triclinic Ca₄Mn₃SbO₁₂ (#2) | r²SCAN+U | shear elastic modulus 88 GPa | elastic modulus (E) 226 GPa
rhombohedral Sr₂Zn₁₅Ga₂ (#166) | r2SCAN meta-GGA | shear elastic modulus 53.0 GPa | elastic modulus (E) 128 GPa | Poisson's ratio 0.21 | mass density 6.80 g/cm³ | modulus of hydrostatic compression 73.2 GPa | universal anisotropy index (5G_V/G_R + K_V/K_R − 6) 0.05
orthorhombic MgVSiO₄ (#63) | r2SCAN meta-GGA | shear elastic modulus 63 GPa | elastic modulus (E) 166 GPa
BaSrIn4I8 (I-4) | r²SCAN+rVV10 | shear elastic modulus 7 GPa | elastic modulus (E) 18.9 GPa
monoclinic C₂H₆ClCuSe (#14) | r²SCAN+rVV10 | shear elastic modulus 7.3 GPa | elastic modulus (E) 19.0 GPa | Poisson's ratio 0.29 | mass density 2.71 g/cm³ | modulus of hydrostatic compression 14.8 GPa | universal anisotropy index (5G_V/G_R + K_V/K_R − 6) 1.3
orthorhombic Pd₂Se (#62) | r2SCAN meta-GGA | shear elastic modulus 16 GPa | elastic modulus (E) 46 GPa
monoclinic BaWS₄ (#14) | r²SCAN+rVV10 | shear elastic modulus 11.3 GPa | elastic modulus (E) 30.1 GPa | Poisson's ratio 0.33 | mass density 4.43 g/cm³ | modulus of hydrostatic compression 28.1 GPa | universal anisotropy index (5G_V/G_R + K_V/K_R − 6) 2.4
filled skutterudite CaRu₄As₁₂ | r2SCAN meta-GGA | shear elastic modulus 73 GPa | elastic modulus (E) 186 GPa